Calculated properties

SnLa2Se (space group I41/amd), temperature: 300, mass of: La, mass: 300.0 by Boltzmann equation in r2SCAN, with La's mass set to 300 (remark: without scattering by electrons; metallic, and in good metals electrons carry most of the heat; the lattice part leaves out scattering by electrons, so may be too high) => κ_L along b at 300 K (r2SCAN, phonon BTE, modified mass for one element) 5.70 W/(m·K), c-axis lattice thermal conductivity at 300 K from the Boltzmann transport equation in r2SCAN with the atomic mass of one element altered 4.95 W/(m·K)